Simulation summary

EuMg$_2$H$_6$ (P4/mmm) was studied in r²SCAN, where its magnetic polarization J equals 0.74 T. Within r2SCAN+U, MgV$_2$O$_2$(PO$_4$)$_2$ (P1) is found to have a magnetic polarization J of 0.14 T. Within r2SCAN+rVV10, Np(BH4)4 (P42/nmc) is found to have a magnetic polarization J of 0.17 T. Within r2SCAN+rVV10, RuBrCl$_2$ (Ama2) is found to have a magnetic polarization J of 0.044 T and a spin polarization at E$_F$ of -60 %.